Calculated properties

1. Pnma Pt2Ge3(100) on P6222 CrSi2(10-10): r2SCAN+rVV10 minimum interfacial distance 2.32 angstrom